First-principles data

At the r2SCAN + SOC level, InBi<sub>3</sub>O<sub>7</sub> [C222<sub>1</sub>] (remark: The undoped crystal's own electrons and holes change the coefficient by 10 μV/K or more up to 10¹⁹ per cm³ at 300 K, up to 10²⁰ at 600 K and up to 10²¹ at 900 K, and the second set's often at heavier doping and lower temperature too. Those values, of which some even have their sign reversed, hang on the gap, and on giving electrons and holes the same relaxation time. r2SCAN usually makes a gap too narrow. HSE06 gives these bands a gap of 0.39 eV) shows a σ/τ (undoped, 300 K) of 0.097 ×10¹⁸ per Ω m s, a σ/τ (undoped, 600 K) of 2.2 ×10¹⁸ per Ω m s and a σ/τ (undoped, 900 K) of 6.3 ×10¹⁸ per Ω m s. At the HSE06 + SOC level, SrLiN [P4<sub>2</sub>/mmc] shows a σ/τ (undoped, 600 K) of 8e-05 ×10¹⁸ per Ω m s and a σ/τ (undoped, 900 K) of 0.0061 ×10¹⁸ per Ω m s. At the HSE06 + SOC level, Zn<sub>2</sub>Cu<sub>2</sub>Ca<sub>3</sub>As<sub>4</sub> [P-3m1] shows an a-axis electrical conductivity per relaxation time σ/τ of the undoped material at 300 K of 2.1e-05 ×10¹⁸ per Ω m s, an a-axis electrical conductivity per relaxation time σ/τ of the undoped material at 600 K of 0.025 ×10¹⁸ per Ω m s, an a-axis electrical conductivity per relaxation time σ/τ of the undoped material at 900 K of 0.36 ×10¹⁸ per Ω m s, a c-axis electrical conductivity per relaxation time σ/τ of the undoped material at 300 K of 1.9e-06 ×10¹⁸ per Ω m s, a c-axis electrical conductivity per relaxation time σ/τ of the undoped material at 600 K of 0.0026 ×10¹⁸ per Ω m s and a c-axis electrical conductivity per relaxation time σ/τ of the undoped material at 900 K of 0.036 ×10¹⁸ per Ω m s. At the HSE06 + SOC level, ZrSrSe<sub>3</sub> [Pnma] shows a σ/τ (undoped, 600 K) of 0.0040 ×10¹⁸ per Ω m s and a σ/τ (undoped, 900 K) of 0.067 ×10¹⁸ per Ω m s.